r2SCAN gives monoclinic SrCa(O2)2 (space group #5) a conventional cell volume of 166.2 Å³, a number of formula units Z of 2 and a volume per atom of 13.85 Å³.

LDA+SOC predicts that tetragonal Li2TlPO4 (space group #121) has a conventional cell volume of 188.6 Å³, a number of atoms in the cell of 16 and a volume per atom of 11.79 Å³.

PBEsol gives trigonal Cs2SeO3 (space group #150) a conventional cell volume (12 atoms) of 295.3 Å³ and a volume per atom of 24.61 Å³.

PBEsol gives Cd6S5Se (space group R3m) a conventional cell volume (hexagonal axes, Z = 3) of 913.5 Å³.

SevenNet-l3i5 (machine-learned potential) predicts that AuCu2In (space group F-43m) has a conventional cell volume of 257.6 Å³, a number of formula units Z of 4 and a volume per atom of 16.10 Å³.

r²SCANh predicts that tetragonal ScAlP2 (space group #122) has a conventional cell volume of 370.1 Å³, a number of formula units Z of 4 and a volume per atom of 23.13 Å³.

r²SCAN+D4 gives TiSbI3Cl4 (space group P63mc) a conventional cell volume of 696.8 Å³ and a number of atoms in the cell of 18.

PBE predicts that rhombohedral Fe2Co4InGe (space group #166) has a conventional cell volume (hexagonal axes, Z = 3) of 302.4 Å³ and a volume per atom of 12.60 Å³.